First-principles data

At the SCAN+rVV10 level, tin lead selenide (Sn₂Pb₃Se₆) [C2] shows a cell volume V of 645.8 Å³ and a number of formula units Z of 2.
At the PBE0 level, BaHf(BO₃)₂ [R3̄c] shows a conventional cell volume (hexagonal axes) of 786.0 Å³ and a number of formula units Z of 6.
At the r2SCAN level, Y2Ga2AlBAs6 [C2] shows a unit cell volume (Z = 2) of 586.9 Å³.
At the PBEsol level, intermetallic Nb₅Ir₄Pd [P4/mmm] shows a volume of the unit cell (Z = 1) of 156.0 Å³.
At the r2SCAN level, thallium magnesium oxide (Tl₂MgO₄) [P4₁22] shows a unit cell volume of 382.2 Å³ and a number of formula units Z of 4.
According to AM05, yttrium scandium germanide (YScGe₂) [Amm2] has a cell volume V of 163.7 Å³ and a number of atoms in the cell of 8.
According to PBE, intermetallic Au₂Ag₇InSn₂ [Amm2] has a cell volume of 483.2 Å³ and a number of atoms in the cell of 24.
At the BEEF-vdW level, δ-yttrium dihydride [Fm3̄m] shows a cell volume of 142.0 Å³ and a number of formula units Z of 4.
At the PBE level, GeSnO4 [P21/c] shows a volume of the conventional unit cell (12 atoms) of 133.5 Å³.
According to r2SCAN, Ra2FeMoO6 [R-3m] has a unit cell volume (hexagonal axes) of 860.4 Å³, a number of formula units Z of 6 and a volume per atom of 14.34 Å³.
According to PET-OMAD-S (machine-learned potential), In6P5Sb [Cm] has a unit cell volume (Z = 2) of 642.0 Å³.
At the SevenNet-l3i5 (machine-learned potential) level, Heusler TiCo₂Sn [Fm3̄m] shows a volume of the unit cell of 226.0 Å³ and a number of formula units Z of 4.
At the PBEsol level, Zn₂SeTe [R3m] shows a unit cell volume (hexagonal axes) of 301.8 Å³ and a number of formula units Z of 3.
According to r2SCAN, lanthanum gallium telluride (LaGaTe₂) [Pmc2₁] has a unit cell volume of 509.3 Å³ and a number of formula units Z of 4.
According to MEAM (force field), FeCo5 [P-6m2] has a unit cell volume (6 atoms) of 67.04 Å³.
According to optB88-vdW, cesium mercury sulfide (Cs₂Hg₆S₇) [P4₂nm] has a volume of the unit cell of 849.3 Å³, a number of formula units Z of 2 and a volume per atom of 28.31 Å³.
At the PBEsol level, Ga₄PN₃ [Pm3̄m] shows a unit cell volume of 91.37 Å³ and a number of atoms in the cell of 8.
According to r2SCAN, intermetallic ScRuSn [I4/mmm] has a unit-cell volume (12 atoms) of 244.3 Å³.
At the LDA level, intermetallic TaNiGa [F4̄3m] shows a volume of the unit cell (Z = 4) of 178.6 Å³.
At the WC level, CdInGaSiAs₄ [I4̄] shows a unit-cell volume of 393.2 Å³ and a number of formula units Z of 2.
At the PET-OMAD-S (machine-learned potential) level, intermetallic VIr [I4₁/amd] shows a volume of the conventional unit cell of 107.8 Å³, a number of atoms in the cell of 8 and a volume per atom of 13.48 Å³.
According to PET-OMat-S (machine-learned potential), sodium bismuth sulfide [R3̄m] has a cell volume V (hexagonal axes) of 292.9 Å³, a number of formula units Z of 3 and a volume per atom of 24.41 Å³.
According to HSE06, σ-Ni2P2O7 [P21/c] (remark: not the ground state) has a unit-cell volume (Z = 2) of 229.8 Å³.
According to r2SCAN, CaSb₂HfO₆ [R3] (remark: doubtful) has a unit-cell volume (hexagonal axes, Z = 3) of 500.4 Å³.
At the PBEsol level, KYS2 [P63/mmc] shows a unit cell volume (Z = 2) of 200.5 Å³.
At the PET-MAD-S 1.6 (machine-learned potential) level, hexagonal diamond tin shows a unit cell volume of 142.1 Å³ and a number of atoms in the cell of 4.
At the r2SCAN level, strontium thallium phosphide (SrTl₂P₂) [R3̄m] shows a cell volume (hexagonal axes, 15 atoms) of 418.6 Å³.
According to r2SCAN+D3(BJ), barium mercury tin oxide (BaHg₂SnO₅) [P3m1] has a cell volume of 129.8 Å³ and a number of formula units Z of 1.
At the MACE-MPA-0 (machine-learned potential) level, intermetallic Mo₂Ir [Fm3̄m] shows a unit-cell volume (Z = 4) of 214.3 Å³.
According to MACE-MPA-0 (machine-learned potential), lutetium copper indium oxide (LuCu₂InO₄) [P3̄m1] has a unit cell volume (Z = 1) of 117.0 Å³.
According to r2SCAN, Ta2ZrTiSi4 [Pm] has a conventional cell volume of 124.7 Å³ and a number of atoms in the cell of 8.
At the r2SCAN level, Y4Rh4PbSi3 [I4mm] shows a unit-cell volume of 477.9 Å³ and a number of atoms in the cell of 24.